Ti₃VO₈ (titanium vanadium oxide) (Cm) / PBE / conventional cell volume (Z = 2): 290.3 Å³
intermetallic Cu₂CoNi (I4̄m2) / PET-OMat-S (machine-learned potential) / conventional cell volume: 90.26 Å³ / number of atoms in the cell: 8
LaRuSn (P4/nmm) / PET-OMat-S (machine-learned potential) / conventional cell volume: 153.1 Å³ / number of formula units Z: 2
Mg₂AlTaO₆ (magnesium aluminum tantalum oxide) (Fm3̄m) / PBE / conventional cell volume: 444.7 Å³ / number of formula units Z: 4 / volume per atom: 11.12 Å³
LaYSc₂Cu₄O₈ (C2/m) / r²SCAN / conventional cell volume (Z = 2): 473.6 Å³
CaLaSi₄ (calcium lanthanum silicide) (I4̄m2) / r²SCAN+rVV10 / conventional cell volume: 253.7 Å³ / number of formula units Z: 2 / volume per atom: 21.14 Å³
CeCoGe₂ (cerium cobalt germanide) (Cmcm) / r²SCAN / conventional cell volume: 296.3 Å³ / number of atoms in the cell: 16 / volume per atom: 18.52 Å³
MgCd₂Se₃ (magnesium cadmium selenide) (Cmc2₁) / PBEsol / conventional cell volume (24 atoms): 658.7 Å³
Rb2PuHCl6 (P-1) / r²SCAN+U / conventional cell volume (Z = 1): 307.7 Å³
Rb2TaNbSe6 (Cm) / r²SCAN+rVV10 / conventional cell volume: 567.2 Å³ / number of formula units Z: 2 / volume per atom: 28.36 Å³
Mg₅S₃Te₂ (Immm) / r²SCAN / conventional cell volume: 421.0 Å³ / number of formula units Z: 2
La₂CdZnAs₂O₂ (P4̄m2) / MACE-MPA-0 (machine-learned potential) / conventional cell volume (8 atoms): 157.6 Å³ / volume per atom: 19.70 Å³
TiVN (titanium vanadium nitride) (P4/nmm) / r²SCAN / conventional cell volume (Z = 2): 65.88 Å³
SiH₂Te (P2₁/c) / r²SCAN+D4 / conventional cell volume (Z = 4): 309.3 Å³ / volume per atom: 19.33 Å³
Hg₂Zn₂SeTe₃ (Pm) / Stillinger-Weber (force field) / conventional cell volume (16 atoms): 471.1 Å³ / volume per atom: 29.45 Å³
Ca2ZrTiO6 (P4mm) / rigid-ion Morse (force field) / conventional cell volume: 127.5 Å³ / number of formula units Z: 1
intermetallic Nb₂Zr₃Al (R32) / PBEsol / conventional cell volume (hexagonal axes): 351.1 Å³ / number of atoms in the cell: 18 / volume per atom: 19.51 Å³
intermetallic Cs₂SrMgBi₂ (P4̄m2) / MACE-MPA-0 (machine-learned potential) / conventional cell volume: 266.4 Å³ / number of formula units Z: 1
1T-VSe₂ / rVV10 / conventional cell volume: 62.43 Å³ / number of atoms in the cell: 3
K9Fe2O7 (P213) / r²SCAN+U / conventional cell volume: 1310 Å³ / number of formula units Z: 4 / volume per atom: 18.20 Å³
BaCrP (barium chromium phosphide) (P4/nmm) / r²SCAN+rVV10 / conventional cell volume: 167.5 Å³ / number of atoms in the cell: 6
PbCrO₄ (lead chromium oxide) (I4₁/amd) / r²SCAN+rVV10 / conventional cell volume: 368.4 Å³ / number of formula units Z: 4
intermetallic MgAg₄Zn₈ (Pmm2) / r²SCAN / conventional cell volume (13 atoms): 209.9 Å³ / volume per atom: 16.15 Å³
intermetallic CaCdZn₁₀ (P6/mmm) / r²SCAN / conventional cell volume (12 atoms): 201.2 Å³